formula; symmetry; functional; result
KLiPuBr5; C2/c; r2SCAN+U; magnetic moment at the Pu site 4.81 μB
Ba3Ti2O6; I4/mmm; r2SCAN+U; magnetic moment at the Ti site 0.33 μB
Li4NiWO6; C2; r2SCAN+U; magnetic moment at the Ni site 1.67 μB
TaFeCoNi; Pmmm; r2SCAN meta-GGA; "magnetic moment at the Ta site -0.40 μB; magnetic moment at the Fe site 2.07 μB; magnetic moment at the Co site 0.70 μB; magnetic moment at the Ni site -0.05 μB"